Calculated properties

Task: estimate the r²SCAN result for RbMg4As3 [P4/mmm, tetragonal].
Answer: mass per unit volume 3.23 g cm⁻³ and crystal binding energy relative to isolated atoms 2.83 eV per atom

Q: What does r²SCAN give for Cr2Mn3Ga [P-3m1, trigonal]?
A: The mass per unit volume is 6.53 g cm⁻³, the decomposition energy ΔEd (compound minus competing phases) is 27 meV per atom, the crystal binding energy relative to isolated atoms is 3.34 eV per atom and the D(EF) is 0.60 per eV per atom.

As measured, Fe3O4 (Fd-3m) has a density of 5.2 g/cm³ (inverse spinel) and a cohesive energy of 3364 kJ/mol (298 K).
Task: estimate the r²SCAN result for magnetite (Fe3O4).
Answer: mass per unit volume 5.28 g cm⁻³, decomposition energy ΔEd (compound minus competing phases) -31 meV per atom, crystal binding energy relative to isolated atoms 5.26 eV per atom and D(EF) 0.45 per eV per atom

Task: estimate the r²SCAN+rVV10 result for amorphous Si36.4Ca3.6O27N33 (remark: a learned potential made the glass).
Answer: mass density ρm 2.840 g cm⁻³, Young modulus 163.080 GPa, average cation coordination number 4.176, average bond length 1.801 Å and ΔEf -1.885 eV per atom

Task: estimate the r²SCAN result for Cu2MnSn [Fm-3m].
Answer: mass per unit volume 8.38 g cm⁻³

Task: estimate the r²SCAN result for MgCu2SiS2TeSe [P1, triclinic].
Answer: mass per unit volume 4.353 g cm⁻³ and mean nearest-neighbour (NN) spacing 2.303 Å

Q: What does r²SCAN give for Mo6Fe7 [R-3m, rhombohedral]?
A: The mass per unit volume is 9.29 g cm⁻³.

Q: What does r²SCAN+rVV10 give for MnSb2Se4 [R-3m, rhombohedral]?
A: The mass per unit volume is 5.73 g cm⁻³, the decomposition energy ΔEd (compound minus competing phases) is 26 meV per atom and the crystal binding energy relative to isolated atoms is 3.28 eV per atom.

Q: What does r²SCAN+U give for CaBiVO5 [Pbca, orthorhombic]?
A: The mass per unit volume is 5.31 g cm⁻³ and the decomposition energy ΔEd (compound minus competing phases) is -37 meV per atom.

Q: What does r²SCAN+rVV10 give for ordered CdSe1.5S0.5 [Cm, monoclinic]?
A: The mass per unit volume is 5.58 g cm⁻³, the decomposition energy ΔEd (compound minus competing phases) is 106 meV per atom and the crystal binding energy relative to isolated atoms is 2.70 eV per atom.

Q: What does r²SCAN give for Ir19Al17Si25 [I-4m2, tetragonal]?
A: The mass per unit volume is 8.68 g cm⁻³, the crystal binding energy relative to isolated atoms is 5.78 eV per atom and the D(EF) is 0.30 per eV per atom.

Task: estimate the r²SCAN result for BaIr2Pd [R3m, rhombohedral].
Answer: mass per unit volume 11.21 g cm⁻³, mean nearest-neighbour (NN) spacing 2.738 Å, a-axis length 4.370 Å, unit cell dimension c 16.89 Å and average of the 6 shortest interatomic distances from the Pd site 2.687 Å

Q: What does r²SCAN+rVV10 give for amorphous Hf31.4Al2.4O66.3 (remark: a learned potential made the glass)?
A: The mass density ρm is 9.236 g cm⁻³, the Young modulus is 156.712 GPa, the average cation coordination number is 6.396, the average bond length is 2.098 Å and the ΔEf is -3.699 eV per atom.

Q: What does r²SCAN+rVV10 give for Al2SnO5 [C2/c]?
A: The mass per unit volume is 5.42 g cm⁻³, the decomposition energy ΔEd (compound minus competing phases) is 44 meV per atom and the crystal binding energy relative to isolated atoms is 5.94 eV per atom.

Q: What does r²SCAN0 give for Ba7Ca16BeBr48 [Cm, monoclinic]?
A: The mass per unit volume is 3.43 g cm⁻³ and the decomposition energy ΔEd (compound minus competing phases) is 40 meV per atom.

Q: What does r²SCAN give for Zr2Si3As [Cmcm, orthorhombic]?
A: The mass per unit volume is 5.41 g cm⁻³, the decomposition energy ΔEd (compound minus competing phases) is 25 meV per atom, the crystal binding energy relative to isolated atoms is 5.45 eV per atom and the D(EF) is 0.20 per eV per atom.

Task: estimate the r²SCAN+rVV10 result for Al13O9 [Pmc21, orthorhombic].
Answer: mass per unit volume 3.05 g cm⁻³, decomposition energy ΔEd (compound minus competing phases) 105 meV per atom, crystal binding energy relative to isolated atoms 5.57 eV per atom and D(EF) 0.11 per eV per atom

Task: estimate the r²SCAN+rVV10 result for MgAu2 [I4/mmm, tetragonal].
Answer: mass per unit volume 13.39 g cm⁻³, decomposition energy ΔEd (compound minus competing phases) 12 meV per atom, crystal binding energy relative to isolated atoms 3.59 eV per atom and D(EF) 0.29 per eV per atom

Task: estimate the r²SCAN result for NiCuP [P-62m, hexagonal].
Answer: mass per unit volume 7.20 g cm⁻³, decomposition energy ΔEd (compound minus competing phases) 87 meV per atom, crystal binding energy relative to isolated atoms 4.22 eV per atom and D(EF) 0.51 per eV per atom

Task: estimate the r²SCAN+U result for GdFeO3-type TbVO3.
Answer: mass per unit volume 7.59 g cm⁻³

Q: What does r²SCAN+U give for Mg2Nb2VO8 [C2/c, monoclinic]?
A: The mass per unit volume is 4.72 g cm⁻³ and the decomposition energy ΔEd (compound minus competing phases) is 10 meV per atom.

Q: What does r²SCAN give for V2W4Mo3 [I4/mmm]?
A: The mass per unit volume is 13.65 g cm⁻³, the decomposition energy ΔEd (compound minus competing phases) is 22 meV per atom, the crystal binding energy relative to isolated atoms is 6.53 eV per atom and the D(EF) is 0.48 per eV per atom.

Q: What does r²SCAN give for LiRhTe2 [P-3m1]?
A: The mass per unit volume is 6.921 g cm⁻³, the mean nearest-neighbour (NN) spacing is 2.753 Å, the a-axis length is 4.085 Å, the unit cell dimension c is 6.062 Å and the average of the 14 shortest interatomic distances from the Li site is 3.435 Å.

Task: estimate the r²SCAN result for Ca2FeMo3O12 [I41/a, tetragonal].
Answer: mass per unit volume 4.64 g cm⁻³, decomposition energy ΔEd (compound minus competing phases) 48 meV per atom and crystal binding energy relative to isolated atoms 5.76 eV per atom